- Rb2U3IrO12 (space group R-3m): r²SCAN electrons per atom (filled shells, Rb 4p) 6.0, band centre from the valence band top (filled shells, Rb 4p) -10.88 eV, electrons per atom (filled shells, U 6d) 1.7, band centre from the valence band top (filled shells, U 6d) -4.50 eV, electrons per atom (filled shells, U 5f) 2.5, band centre from the valence band top (filled shells, U 5f) -3.15 eV